Calculated properties

Crystal & Symmetry & Theory & Result \\
\hline
MnCu$_8$Ga$_2$ & C2/m, monoclinic & DFT (r2SCAN) & partial DOS of Mn 3d states at E$_F$ per eV and Mn atom 0.33; partial DOS of Cu 3d states at E$_F$ per eV and Cu atom 0.084; partial DOS of Ga 4s states at E$_F$ per eV and Ga atom 0.073; partial DOS of Ga 4p states at E$_F$ per eV and Ga atom 0.37 \\
PdBiSb & Pmn2$_1$, orthorhombic & r2SCAN+rVV10 & partial DOS of Pd 4d states at E$_F$ per eV and Pd atom 0.23; partial DOS of Bi 6s states at E$_F$ per eV and Bi atom 0.053; partial DOS of Bi 6p states at E$_F$ per eV and Bi atom 0.41; partial DOS of Sb 5s states at E$_F$ per eV and Sb atom 0.071; partial DOS of Sb 5p states at E$_F$ per eV and Sb atom 0.47 \\
SrCu$_2$Ga$_5$ & Immm, orthorhombic & DFT (r2SCAN) & partial DOS of Sr 4d states at E$_F$ per eV and Sr atom 0.26; partial DOS of Cu 3d states at E$_F$ per eV and Cu atom 0.097; partial DOS of Ga 4s states at E$_F$ per eV and Ga atom 0.077; partial DOS of Ga 4p states at E$_F$ per eV and Ga atom 0.24 \\
Ca$_5$LaPd$_6$ & Cmmm, orthorhombic & DFT (r2SCAN) & partial DOS of Ca 3d states at E$_F$ per eV and Ca atom 0.19; partial DOS of La 5d states at E$_F$ per eV and La atom 0.45; partial DOS of La 4f states at E$_F$ per eV and La atom 0.034; partial DOS of Pd 4d states at E$_F$ per eV and Pd atom 0.078 \\
C24H12Cl4N4O2S8 & P-1 & r2SCAN+rVV10 & partial DOS of C 2p states at E$_F$ per eV and C atom 0.091; partial DOS of H 1s states at E$_F$ per eV and H atom 0.00; partial DOS of O 2p states at E$_F$ per eV and O atom 0.20; partial DOS of N 2p states at E$_F$ per eV and N atom 0.022; partial DOS of S 3p states at E$_F$ per eV and S atom 0.30; partial DOS of Cl 3p states at E$_F$ per eV and Cl atom 0.020 \\
La2MnPd4As3 & P-4m2 & DFT (r2SCAN) & partial DOS of La 5d states at E$_F$ per eV and La atom 0.62; partial DOS of La 4f states at E$_F$ per eV and La atom 0.096; partial DOS of Mn 3d states at E$_F$ per eV and Mn atom 0.29; partial DOS of Pd 4d states at E$_F$ per eV and Pd atom 0.23; partial DOS of As 4s states at E$_F$ per eV and As atom 0.025; partial DOS of As 4p states at E$_F$ per eV and As atom 0.34 \\
ScCuAl$_4$ & Cmcm, orthorhombic & DFT (r2SCAN) & partial DOS of Sc 3d states at E$_F$ per eV and Sc atom 0.72; partial DOS of Cu 3d states at E$_F$ per eV and Cu atom 0.072; partial DOS of Al 3p states at E$_F$ per eV and Al atom 0.22 \\
CaSc$_3$Fe & Pm$\bar{3}$m, cubic & DFT (r2SCAN) & partial DOS of Ca 3d states at E$_F$ per eV and Ca atom 0.59; partial DOS of Sc 3d states at E$_F$ per eV and Sc atom 0.75; partial DOS of Fe 3d states at E$_F$ per eV and Fe atom 0.22 \\
TaNiPtZn & F$\bar{4}$3m, cubic & DFT (r2SCAN) & partial DOS of Ta 5d states at E$_F$ per eV and Ta atom 1.20; partial DOS of Ni 3d states at E$_F$ per eV and Ni atom 0.99; partial DOS of Pt 5d states at E$_F$ per eV and Pt atom 0.36; partial DOS of Zn 3d states at E$_F$ per eV and Zn atom 0.010 \\
HoMg$_2$Cu$_9$ & P6$_3$/mmc, hexagonal & DFT (r2SCAN) & partial DOS of Ho 5d states at E$_F$ per eV and Ho atom 0.91; partial DOS of Cu 3d states at E$_F$ per eV and Cu atom 0.10 \\
La4PtS7 & C2/m & DFT (r2SCAN) & partial DOS of La 5d states at E$_F$ per eV and La atom 0.024; partial DOS of La 4f states at E$_F$ per eV and La atom 0.016; partial DOS of Pt 5d states at E$_F$ per eV and Pt atom 0.84; partial DOS of S 3p states at E$_F$ per eV and S atom 0.16 \\
BaMgIn2Ge & Imm2 & DFT (r2SCAN) & partial DOS of Ba 5d states at E$_F$ per eV and Ba atom 0.26; partial DOS of In 5s states at E$_F$ per eV and In atom 0.070; partial DOS of In 5p states at E$_F$ per eV and In atom 0.24; partial DOS of Ge 4s states at E$_F$ per eV and Ge atom 0.078; partial DOS of Ge 4p states at E$_F$ per eV and Ge atom 0.22 \\
La$_4$FeSn & P$\bar{1}$, triclinic & DFT (r2SCAN) & partial DOS of La 5d states at E$_F$ per eV and La atom 0.69; partial DOS of La 4f states at E$_F$ per eV and La atom 0.081; partial DOS of Fe 3d states at E$_F$ per eV and Fe atom 0.47; partial DOS of Sn 5s states at E$_F$ per eV and Sn atom 0.023; partial DOS of Sn 5p states at E$_F$ per eV and Sn atom 0.20 \\
SrMgAu$_2$Ga & I$\bar{4}$m2, tetragonal & DFT (r2SCAN) & partial DOS of Sr 4d states at E$_F$ per eV and Sr atom 0.69; partial DOS of Au 5d states at E$_F$ per eV and Au atom 0.083; partial DOS of Ga 4s states at E$_F$ per eV and Ga atom 0.070; partial DOS of Ga 4p states at E$_F$ per eV and Ga atom 0.76 \\
Ta5Nb2Ni6 & R-3m & DFT (r2SCAN) & partial DOS of Ta 5d states at E$_F$ per eV and Ta atom 0.90; partial DOS of Nb 4d states at E$_F$ per eV and Nb atom 1.42; partial DOS of Ni 3d states at E$_F$ per eV and Ni atom 0.81 \\
PuPt$_2$In$_7$ & I4/mmm, tetragonal & DFT (r2SCAN) & partial DOS of Pu 6d states at E$_F$ per eV and Pu atom 0.55; partial DOS of Pu 5f states at E$_F$ per eV and Pu atom 2.74; partial DOS of Pt 5d states at E$_F$ per eV and Pt atom 0.19; partial DOS of In 5s states at E$_F$ per eV and In atom 0.045; partial DOS of In 5p states at E$_F$ per eV and In atom 0.33 \\
Hf$_3$Pd$_2$Al$_4$ & C2/m, monoclinic & DFT (r2SCAN) & partial DOS of Hf 5d states at E$_F$ per eV and Hf atom 0.99; partial DOS of Pd 4d states at E$_F$ per eV and Pd atom 0.34; partial DOS of Al 3p states at E$_F$ per eV and Al atom 0.25 \\
ScMg$_8$Au$_6$ & R$\bar{3}$, rhombohedral & DFT (r2SCAN) & partial DOS of Sc 3d states at E$_F$ per eV and Sc atom 0.90; partial DOS of Au 5d states at E$_F$ per eV and Au atom 0.032 \\
RaHg$_5$ & P6/mmm, hexagonal & DFT (r2SCAN) & partial DOS of Ra 6d states at E$_F$ per eV and Ra atom 0.51; partial DOS of Hg 5d states at E$_F$ per eV and Hg atom 0.005 \\
Ca$_4$YS$_5$ & I4/mmm, tetragonal & DFT (r2SCAN) & partial DOS of Ca 3d states at E$_F$ per eV and Ca atom 0.13; partial DOS of Y 4d states at E$_F$ per eV and Y atom 0.81; partial DOS of S 3p states at E$_F$ per eV and S atom 0.024 \\
Pu$_2$Rh$_3$Al & R$\bar{3}$m, rhombohedral & DFT (r2SCAN) & partial DOS of Pu 6d states at E$_F$ per eV and Pu atom 0.27; partial DOS of Pu 5f states at E$_F$ per eV and Pu atom 1.06; partial DOS of Rh 4d states at E$_F$ per eV and Rh atom 0.23; partial DOS of Al 3p states at E$_F$ per eV and Al atom 0.24 \\
Zr$_2$In$_3$ & Fdd2, orthorhombic & DFT (r2SCAN) & partial DOS of Zr 4d states at E$_F$ per eV and Zr atom 0.81; partial DOS of In 5s states at E$_F$ per eV and In atom 0.014; partial DOS of In 5p states at E$_F$ per eV and In atom 0.13 \\
CaPtGa$_3$ & I4mm, tetragonal & DFT (r2SCAN) & partial DOS of Ca 3d states at E$_F$ per eV and Ca atom 0.30; partial DOS of Pt 5d states at E$_F$ per eV and Pt atom 0.25; partial DOS of Ga 4s states at E$_F$ per eV and Ga atom 0.055; partial DOS of Ga 4p states at E$_F$ per eV and Ga atom 0.33 \\
LaFeNi2 & P63/mmc & DFT (r2SCAN) & partial DOS of La 5d states at E$_F$ per eV and La atom 0.66; partial DOS of La 4f states at E$_F$ per eV and La atom 0.055; partial DOS of Fe 3d states at E$_F$ per eV and Fe atom 0.77; partial DOS of Ni 3d states at E$_F$ per eV and Ni atom 0.45 \\
Mg$_3$ScS$_4$ & I4/mmm, tetragonal & DFT (r2SCAN) & partial DOS of Sc 3d states at E$_F$ per eV and Sc atom 1.92; partial DOS of S 3p states at E$_F$ per eV and S atom 0.029 \\
BiAlAsO6 & P-31c & DFT (r2SCAN) & partial DOS of Bi 6s states at E$_F$ per eV and Bi atom 0.44; partial DOS of Bi 6p states at E$_F$ per eV and Bi atom 0.019; partial DOS of Al 3p states at E$_F$ per eV and Al atom 0.013; partial DOS of As 4s states at E$_F$ per eV and As atom 0.006; partial DOS of As 4p states at E$_F$ per eV and As atom 0.018; partial DOS of O 2p states at E$_F$ per eV and O atom 0.23 \\
Sr$_2$CdRuO$_6$ & C2/m, monoclinic & DFT (r2SCAN) & partial DOS of Sr 4d states at E$_F$ per eV and Sr atom 0.089; partial DOS of Cd 4d states at E$_F$ per eV and Cd atom 0.036; partial DOS of Ru 4d states at E$_F$ per eV and Ru atom 2.14; partial DOS of O 2p states at E$_F$ per eV and O atom 0.52 \\
WFe$_2$P$_{12}$ & Pbcn, orthorhombic & DFT (r2SCAN) & partial DOS of W 5d states at E$_F$ per eV and W atom 0.24; partial DOS of Fe 3d states at E$_F$ per eV and Fe atom 0.050; partial DOS of P 3p states at E$_F$ per eV and P atom 0.014 \\
La$_4$Co$_3$O$_{10}$ & P2$_1$/c, monoclinic & r2SCAN+U & partial DOS of La 5d states at E$_F$ per eV and La atom 0.003; partial DOS of La 4f states at E$_F$ per eV and La atom 0.003; partial DOS of Co 3d states at E$_F$ per eV and Co atom 0.15; partial DOS of O 2p states at E$_F$ per eV and O atom 0.064 \\
Ti$_2$ReOs & Fm$\bar{3}$m, cubic & DFT (r2SCAN) & partial DOS of Ti 3d states at E$_F$ per eV and Ti atom 0.31; partial DOS of Re 5d states at E$_F$ per eV and Re atom 0.93; partial DOS of Os 5d states at E$_F$ per eV and Os atom 0.72 \\
Rh6In2C & P4/mmm & DFT (r2SCAN) & partial DOS of Rh 4d states at E$_F$ per eV and Rh atom 1.11; partial DOS of In 5s states at E$_F$ per eV and In atom 0.20; partial DOS of In 5p states at E$_F$ per eV and In atom 0.12; partial DOS of C 2p states at E$_F$ per eV and C atom 0.14 \\
Zr$_3$TaC$_4$ & Cmmm, orthorhombic & DFT (r2SCAN) & partial DOS of Zr 4d states at E$_F$ per eV and Zr atom 0.20; partial DOS of Ta 5d states at E$_F$ per eV and Ta atom 0.27; partial DOS of C 2p states at E$_F$ per eV and C atom 0.15 \\